Simulation summary

Crystal, Space group, Case, Theory, Result, experiment
rock-salt HfN, Fm-3m, "neutral B interstitial, 32-atom cell", GGA-PBEsol, mean density of states in a window of roughly ±0.4 eV centred on EF 0.259 states/eV per atom, -
monoclinic NbTeI, C2/m, -, r2SCAN+rVV10, net spin moment 0.00 Bohr magnetons per atom, -
cubic BAs, F-43m, +1.5% biaxial strain in the (001) plane, GGA-PBEsol, aggregate compressional wave velocity VP 7.568 km/s; transverse sound velocity vt of the polycrystalline aggregate 4.925 km/s; Debye temperature derived from elastic moduli 669.4 K, "unstrained BAs (zincblende, F-43m): Debye temperature = 800 K"
monoclinic MnSi2P4, Cm, -, GGA-PBE, highest magnetic moment on any atom 1.02 μ_B; spontaneous magnetization 0.10 T; absolute value of the spin polarization at EF 99 %; E(lowest non-FM order) − E(FM) 34 meV per magnetic atom, -
Pb2ZrSnO6, Pmm2, -, DFT-LDA, computed Eg 2.65 eV, -
antifluorite Li2Se, -, at 6 gigapascals, GGA-PBEsol, electron band mass 0.34 m₀, -
NbZn2Al, P4/mmm, -, r²SCAN, "solar absorptance of a flat surface 52 %; plasmonic figure of merit −ε′/ε″ at 350 nm 0.00; optical reflectance for 350 nm light 42 %; luminous transmittance in daylight (10 nm film) 26 %; reflectance difference between polarizations at 350 nm 2 points; plasma frequency anisotropy ωp,mid/ωp,max along the principal axes 1", -
O1-CoO2, -, "two-dimensional structure, 2L", r2SCAN+D3(BJ), energy of cleavage 0.38 J/m², -